According to r²SCAN, Sr2BiSbO6 (R3) has a mean electron effective mass of 0.90 m_e.

According to r2SCAN+rVV10, Ag3CuCl4 (silver copper chloride) (I-42m) has a mean electron effective mass of 0.27 m_e.

According to PBEsol, Sn2HgZnS4 (tin mercury zinc sulfide) (Cm) has a mean electron effective mass of 0.17 m_e.

According to r²SCAN, CuScAs2O7 (C2) has a mean electron effective mass of 0.48 m_e.

At the r²SCAN level, Ge4S2SeTe (R3m) shows a mean electron effective mass of 0.26 m_e.

According to MGGAC, Zn2Al2S2Se3 (P-3m1) has a mean electron effective mass of 0.35 m_e.

At the r2SCAN+rVV10 level, C10H22Cl2N2O4 (P-1) shows a mean electron effective mass of 2.70 m_e.

At the PBEsol level, Zn2SnGeN4 (Pmn21) (+1.5% isotropic strain within the (010) plane) shows a mean electron effective mass of 0.09 m_e.